Within DFT-r2SCAN, tetragonal GaPt5As in P4/mmm is found to have a shear modulus of 66 GPa and a Young's modulus of 180 GPa.

Co2RhS4 in Imma was studied in DFT-r2SCAN, where its shear modulus equals 57 GPa and its Young's modulus equals 146 GPa.